According to r²SCAN with spin–orbit coupling, CaNaO$_4$P (Cmcm) has a valence spin splitting of 0.00 meV, a valence spin splitting coefficient α of 0.00 eV Å, a conduction spin splitting of 0.00 meV and a conduction spin splitting coefficient α of 0.00 eV Å.
According to r²SCAN with spin–orbit coupling, C9H13NO10 (P-1) has a valence spin splitting of 0.00 meV, a valence spin splitting coefficient α of 0.00 eV Å, a conduction spin splitting of 0.00 meV and a conduction spin splitting coefficient α of 0.00 eV Å.